First-principles data

| Crystal | Space group | System | Method | Share of the heat-carrying phonons' scattering that is by four-phonon collisions at 300 K by the Boltzmann equation in r2SCAN [%] | Free path beyond which half of the heat is carried at 300 K by the Boltzmann equation in r2SCAN [nm] |
|---|---|---|---|---|---|
| rhombohedral tin telluride (Sn3Te4) | R-3m, no. 166 | temperature: 300 | r2SCAN+rVV10 | 8.6 | 15.7 |